First-principles data

According to r2SCAN, hexagonal zirconium tin nitride Zr2SnN in P6_3/mmc, hexagonal (remark: metallic, and in good metals electrons carry most of the heat) has a κ_el at 300 K from the Wiedemann–Franz relation of 36 W/mK, a Pugh ratio (K/G) of 1.90, a speed of sound (longitudinal) of 5.78 km s⁻¹, a shear wave velocity of 3.21 km s⁻¹, a mean acoustic wave velocity of 3.58 km s⁻¹, a Debye temp. of 412 K and a minimum lattice thermal conductivity of 1.0 W/mK. According to r2SCAN+rVV10, tetragonal niobium sulfide Nb3S2 in I4/mmm, tetragonal (remark: metallic, and in good metals electrons carry most of the heat) has a r²SCAN Wiedemann-Franz electronic thermal conductivity κ_el at 300 K of 23 W/mK, a Pugh ratio (K/G) of 1.29, a speed of sound (longitudinal) of 5.06 km s⁻¹, a shear wave velocity of 3.12 km s⁻¹, a mean acoustic wave velocity of 3.45 km s⁻¹, a Debye temp. of 397 K and a minimum lattice thermal conductivity of 0.94 W/mK. According to r2SCAN, orthorhombic W2C (remark: metallic, and in good metals electrons carry most of the heat) has a κ_el at 300 K from the Wiedemann–Franz relation of 22 W/mK, a Pugh ratio (K/G) of 2.00, a speed of sound (longitudinal) of 5.90 km s⁻¹, a shear wave velocity of 3.23 km s⁻¹, a mean acoustic wave velocity of 3.60 km s⁻¹, a Debye temp. of 463 K and a minimum lattice thermal conductivity of 1.3 W/mK. Measurements on W2C (phase not stated) find a Debye temperature of 330 K. According to r2SCAN, YMg9Ag3 in C2/m (remark: metallic, and in good metals electrons carry most of the heat) has a κ_el at 300 K from the Wiedemann–Franz relation of 45 W/mK, a Pugh ratio (K/G) of 1.97, a speed of sound (longitudinal) of 4.83 km s⁻¹, a shear wave velocity of 2.66 km s⁻¹, a mean acoustic wave velocity of 2.96 km s⁻¹, a Debye temp. of 319 K and a minimum lattice thermal conductivity of 0.74 W/mK. At the r2SCAN level, cubic intermetallic TiRh3 in Pm-3m, cubic (300 K) (remark: metallic, and in good metals electrons carry most of the heat; the lattice part leaves out scattering by electrons, so may be too high) shows a κ_el at 300 K from the Wiedemann–Franz relation of 61 W/mK, a κ_ph of 19 W/mK, a κ_L (isotopically pure) of 19 W/mK, a phonon thermal conductivity for a grain size of 100 nm of 13 W/mK, a lattice contribution to the thermal diffusivity of 6.7 mm²/s, a volumetric heat capacity at constant volume of 2.80 MJ/(m³ K) and a heat-capacity-weighted anharmonic phonon linewidth as a percentage of frequency of 0.54. At the r2SCAN level, orthorhombic intermetallic SrAl2 in Imma, orthorhombic (remark: metallic, and in good metals electrons carry most of the heat) shows a κ_el at 300 K from the Wiedemann–Franz relation of 27 W/mK, a Pugh ratio (K/G) of 1.28, a speed of sound (longitudinal) of 5.57 km s⁻¹, a shear wave velocity of 3.45 km s⁻¹, a mean acoustic wave velocity of 3.80 km s⁻¹, a Debye temp. of 386 K and a minimum lattice thermal conductivity of 0.81 W/mK. According to r2SCAN, tetragonal intermetallic Hf2Ag in I4/mmm, tetragonal (remark: metallic, and in good metals electrons carry most of the heat) has a κ_el at 300 K from the Wiedemann–Franz relation of 40 W/mK, a Pugh ratio (K/G) of 2.08, a speed of sound (longitudinal) of 3.97 km s⁻¹, a shear wave velocity of 2.15 km s⁻¹, a mean acoustic wave velocity of 2.39 km s⁻¹, a Debye temp. of 261 K and a minimum lattice thermal conductivity of 0.61 W/mK. According to r2SCAN, tetragonal intermetallic Fe8Pt in I4/mmm, tetragonal (remark: metallic, and in good metals electrons carry most of the heat) has a carrier thermal conductivity LσT at 300 K calculated with PBEsol of 81 W/mK, a Pugh ratio (K/G) of 2.66, a speed of sound (longitudinal) of 5.45 km s⁻¹, a shear wave velocity of 2.72 km s⁻¹, a mean acoustic wave velocity of 3.06 km s⁻¹, a Debye temp. of 395 K and a minimum lattice thermal conductivity of 1.1 W/mK. According to r2SCAN, tetragonal intermetallic Ti2InGa in P4/mmm, tetragonal (remark: metallic, and in good metals electrons carry most of the heat) has a κ_el at 300 K from the Wiedemann–Franz relation of 43 W/mK, a Pugh ratio (K/G) of 1.69, a speed of sound (longitudinal) of 5.53 km s⁻¹, a shear wave velocity of 3.18 km s⁻¹, a mean acoustic wave velocity of 3.53 km s⁻¹, a Debye temp. of 407 K and a minimum lattice thermal conductivity of 0.99 W/mK. According to r2SCAN, NiAs-type IrSn (300 K) (remark: metallic, and in good metals electrons carry most of the heat; the lattice part leaves out scattering by electrons, so may be too high) has a κ_el at 300 K from the Wiedemann–Franz relation of 75 W/mK, a κ_L along a of 5.2 W/mK, a lattice thermal conductivity along the b axis of 5.2 W/mK and a κ_ph ∥ c of 10 W/mK. At the r2SCAN level, cubic hafnium zirconium carbide Hf3ZrC4 in Pm-3m, cubic (remark: metallic, and in good metals electrons carry most of the heat) shows a κ_el at 300 K from the Wiedemann–Franz relation of 46 W/mK, a Pugh ratio (K/G) of 1.28, a speed of sound (longitudinal) of 6.67 km s⁻¹, a shear wave velocity of 4.13 km s⁻¹, a mean acoustic wave velocity of 4.55 km s⁻¹, a Debye temp. of 582 K and a minimum lattice thermal conductivity of 1.5 W/mK.